First-principles data

## Si2CGe [Pmm2]
r2SCAN results
unit cell volume (Z = 1): 62.12 Å³
volume per atom: 15.53 Å³

## CaCo5As3 [Cmcm]
r2SCAN results
unit cell volume (36 atoms): 515.2 Å³

## Sc4AsSe3 [I4/mmm]
AM05 results
unit cell volume: 317.0 Å³
number of atoms in the cell: 16

## WCrB2 [I-4m2]
r2SCAN results
unit cell volume: 152.0 Å³
number of atoms in the cell: 16
volume per atom: 9.500 Å³

## HfTiPt4Zn2 [P4/mmm]
PBEsol results
unit cell volume: 120.2 Å³
number of atoms in the cell: 8

## ZrTa5C4 [P3m1]
MS1 results
unit cell volume (10 atoms): 134.9 Å³

## WTa3N2 [Imm2]
LAK results
unit cell volume (Z = 2): 158.2 Å³

## PbGeO3 [R-3]
HSE06+D3 results
unit cell volume (hexagonal axes, Z = 6): 439.5 Å³

## Sn2GeSi [Pmm2]
HSE06 results
unit cell volume: 111.2 Å³
number of formula units Z: 1

## Ba2AgAl [P21/m]
r2SCAN results
unit cell volume: 296.2 Å³
number of atoms in the cell: 8

## Sr2Pb(OH)8 [P21/c]
r2SCAN results
unit cell volume: 385.3 Å³
number of atoms in the cell: 38

## NaLiNb2O6 [R3]
PET-OMat-S (machine-learned potential) results
unit cell volume (hexagonal axes): 359.5 Å³
number of formula units Z: 3